First-principles data

According to r²SCAN+rVV10, the 1L-MoS2/Cr(100) interface (remark: the sheet didn't stay whole) has a unrelaxed work of separation of 3.22 J/m², a spacing of 1.59 Å, a work function of the contact of 4.17 eV and a change of vacuum level on adding the sheet of 0.835 eV.
At the r²SCAN level, BaAlSi4O3N5 [No. 36] (T/K = 300) shows a frequency below which heat is carried in 100 nm grains (50%) of 270 cm-1 and a frequency below which heat is carried in 100 nm grains (90%) of 589 cm-1.
According to r²SCAN, Sc3Hf2Zr3 [No. 71] (remark: metallic, and in good metals electrons carry most of the heat) has a bulk over shear modulus of 2.28, a longitudinal sound speed of 4.27 km/s, a transverse sound speed of 2.24 km/s, a mean sound speed of 2.51 km/s, a Debye temperature of 261 K and a minimum lattice thermal conductivity of 0.60 W/(m K).
According to r²SCAN, Gd2RhAl3 [No. 194] has a states at the Fermi level of 0.37 per eV per atom.
According to r²SCAN, Ta3NbMn4Co8Sb8 [No. 5] has a calculated band gap of 0.00 eV.
At the r²SCAN level, HoNi2P2 [No. 139] shows an elastic constant (C11) of 289 GPa, an elastic constant (C12) of 73.8 GPa, an elastic constant (C13) of 115 GPa, an elastic constant (C33) of 269 GPa, an elastic constant (C44) of 116 GPa and an elastic constant (C66) of 65.6 GPa.
At the r²SCAN+rVV10 level, P-3m1 MgBe2N2(0001) on P63/mmc InSe(0001) shows a work of separation of 0.307 J/m², a shortest distance across of 2.87 Å and an interface dipole of -0.00906 eV.
According to HSE06, TaAgGa2 [No. 123] has a lowest optical phonon at the zone centre (negative if imaginary) of 98.03 cm⁻¹.
According to r²SCAN, W substituting for Mo (next to 3 C and 3 N) in Mo3RuC2N2 [P-3m1] (1 in 12) has a density of states within about 0.4 eV of the Fermi level of 0.534 states/eV per atom.
At the r²SCAN level, FrBrF2 [No. 166] shows an energy above hull of 0.0 meV/atom, a density of 4.31 g/cm³ and a formation energy with spin-orbit coupling of -1.845 eV/atom.
At the r²SCAN level, CaLaIrO6 [No. 163] shows a cohesive energy with spin-orbit coupling of 5.34 eV/atom.
According to r²SCAN + spin-orbit coupling, VPd14Ag [P4/mmm] has a magnetic anisotropy constant of 0.28 MJ/m³ and a magnetic anisotropy energy of 0.42 meV per magnetic atom.
At the r²SCAN+rVV10 level, LaAlTe3 [No. 12] shows an electron effective mass of 0.68 m_e.
According to TM, MgLaPdAg [No. 160] has a density of states within about 0.2 eV of the Fermi level of 0.598 states/eV per atom and a mean Fermi velocity of 5.018 10⁵ m/s.
According to r²SCAN+SOC, V7Mo [No. 123] has a volume of 13.5 Å³/atom.
At the HSE06 level, amorphous Ge5Sb15Se25.6Te54.4 (remark: a learned potential made the glass) shows a calculated gap without tail states of 1.322 eV.
According to r²SCAN, Sc4GeAs3 [No. 221] has a states at the Fermi level per eV per atom of its element (Sc 3d) of 0.22, a states at the Fermi level per eV per atom of its element (Ge 4s) of 0.005, a states at the Fermi level per eV per atom of its element (Ge 4p) of 0.71, a states at the Fermi level per eV per atom of its element (As 4s) of 0.002 and a states at the Fermi level per eV per atom of its element (As 4p) of 0.14.
At the r²SCAN level, V2CSb [R-3m] shows a unscreened plasma energy of free electrons of 4.02 eV, a least unscreened plasma energy over polarisations of 1.76 eV, a lowest plasmon of 17.45 eV, a plasmonic quality −ε1/ε2 at 633 nm of 0.35, a sunlight absorbed by an opaque piece of 38 % and a daylight through a 10 nm film of 24 %.
At the r²SCAN level, the (0001) face of FeCo3Ga2 [No. 164] (terminated by half a plane of Ga, with Co and Ga beneath) shows a moment within spheres of topmost atoms (Co) of 1.48 μB and a moment within spheres of topmost atoms (Fe) of 2.92 μB.
At the r²SCAN level, Li2Cu2F5 [No. 11] shows a magnetic moment of 0.11 μB/atom.
According to vdW-DF3-opt2, Pd2Al [No. 62] has a density of states within about 0.4 eV of the Fermi level of 0.355 states/eV per atom.
According to r²SCAN+U, Mn7SiO12 [I41/acd] (at 300 K) has a median free path (heat carriers) of 40 nm, a median speed (heat carriers) of 3.8 km/s and a median lifetime (heat carriers) of 9.8 ps.
At the r²SCAN level, RbBeCrS3 [Cmcm] shows an energy above hull of 0.0 meV/atom, a cohesive energy of 4.06 eV/atom and a density of 3.27 g/cm³.
At the r²SCAN level, ZrRhP [Pnma] shows a thermal expansion at 300 K (a) of 9.2 ppm/K, a thermal expansion at 300 K (b) of 7.5 ppm/K and a thermal expansion at 300 K (c) of 9.2 ppm/K.